CdZnSe2 [R3m] (on the lattice of MgZnSe2) was studied in PET-OMAD-S (machine-learned potential) (remark: without LO-TO splitting), where its top zone-centre optical mode equals 225 cm^-1.
Within PBEsol, cubic AgNi2Sn [Fm-3m, #225] is found to have a bulk elastic modulus of 161 GPa.